Si3Tc2Zn in Amm2
functional: r2SCAN, under hydrostatic pressure
bulk modulus K under hydrostatic loading: 219 GPa